| Compound | Symmetry | Case | Method | Remark | Result | experimental value |
|---|---|---|---|---|---|---|
| MgTaRuAu | F-43m, cubic | - | r²SCAN | doubtful: the cell is unstable against strain in DFT | second-order elastic constant C11 175.0 GPa; second-order elastic constant C12 188.6 GPa; second-order elastic constant C44 69.27 GPa | - |
| CuSbF5 | C2/c, monoclinic | - | r2SCAN+rVV10 | - | C46 -1.9 GPa | - |
| AlB3C3 | P21/c, monoclinic | - | r²SCAN | - | G-modulus 83 GPa; Young's modulus of elasticity 201 GPa | - |
| Ag2ZnO2 | P43212, tetragonal | - | r²SCAN | - | G-modulus 27.6 GPa; Young's modulus of elasticity 76.1 GPa; lateral contraction ratio ν 0.38; mass per unit volume 7.36 g/cc; incompressibility K 102 GPa; AU 0.49 | - |
| Ba2MgAsP | Cmc21, orthorhombic | - | HSE06 | - | calculated band gap Eg 1.59 eV | - |
| β-FeB | Pnma, orthorhombic | - | BLYP | - | G_iso 121 GPa; orientation-averaged Young's modulus 313 GPa; isotropic Poisson's ratio 0.293; second-order elastic constant C11 339 GPa; second-order elastic constant C12 196 GPa; second-order elastic constant C13 171 GPa | Young's modulus = 600 GPa (orthorhombic), Poisson's ratio = 0.15 |
| Hf4AlSnC2 | P-6m2 | - | PBEsol + SOC | - | temperature coefficient of resistivity at 300 K 0.39 % per K; electrical resistivity at 77 K 2.4 μΩ cm; resistivity of a 8 nm nanowire along the most favorable of the three axes at 300 K 27 μΩ cm; current-weighted MFP at 300 K 12 nm; Drude scattering time τ at 300 K 18 fs; electronic thermal conductivity from the Wiedemann–Franz law at 300 K 43 W/m-K | - |
| La2Au3SnGe4 | P-4m2 | - | r²SCAN | - | La 5d partial density of states at the Fermi level per eV per La atom 0.36; La 4f partial density of states at the Fermi level per eV per La atom 0.18; Au 5d partial density of states at the Fermi level per eV per Au atom 0.13; Sn 5s partial density of states at the Fermi level per eV per Sn atom 0.079; Sn 5p partial density of states at the Fermi level per eV per Sn atom 0.21; Ge 4s partial density of states at the Fermi level per eV per Ge atom 0.066 | - |
| ZnBi2F8 | C2/m | - | WC | - | formation energy per atom -2.52 eV/atom | - |
| YNi4Sn6 | I-42m, tetragonal | - | r²SCAN | - | calculated band gap with SOC 0.00 eV | - |
| ordered Ba0.5Ca0.5CO3 | P21/m, monoclinic | substitutional lanthanum impurity at the calcium site | r2SCAN with HSE06 band edges | further charges may be stable | no-phonon line energy for hole trapping by the defect in charge state -1 4.73 eV; relaxation energy for hole capture in charge state -1 1.78 eV; mean energy of the phonons coupled to hole capture by a centre of charge -1 97 meV; lower bound on the Huang–Rhys factor S for hole capture in charge state -1 18.4; classical hole capture barrier (q = -1) 1.23 eV; PL band maximum ħω_max for radiative capture of a VBM hole in charge state -1 2.95 eV | - |
| Ba2Mg12Zn5 | R-3m | - | r²SCAN | - | 5p orbital population per Ba atom (occupied states) 6.0; occupied Ba 5p band center relative to the Fermi level -13.69 eV; 3d orbital population per Zn atom (occupied states) 10; occupied Zn 3d band center relative to the Fermi level -7.35 eV | - |